orthorhombic CrIrTe (#63); LDA; calculated band gap: 0.00 eV
monoclinic AlNbO₄ (aluminum niobate) (#13); BLYP; calculated band gap: 3.02 eV
MgCoIn5 (P4/mmm); r2SCAN; calculated band gap: 0.00 eV
rhombohedral Cs₅F₈Rb₃ (#166); HSE06; calculated band gap: 7.27 eV
PuCCl (C2/m); HSE06; calculated band gap: 0.00 eV
hexagonal NpI₃ (neptunium triiodide) (#176); HSE06 (remark: not the ground state); calculated band gap: 2.91 eV
PtWCl6 (C2/m); r2SCAN; calculated band gap: 0.59 eV
K2ScPuO4 (P2/m); HSE06; calculated band gap: 2.37 eV
Ag6Mn3Cl14 (P3); HSE06; calculated band gap: 0.00 eV
hexagonal gallium nitride; DD-r2SCANH with spin-orbit coupling; calculated band gap: 3.64 eV; vs experiment: band gap = 3.4 eV (2H)
hexagonal LuScO₃ (lutetium scandate) (#185); HSE06; calculated band gap: 4.72 eV
CoIrGe2Si2 (R-3m); r2SCAN; calculated band gap: 0.00 eV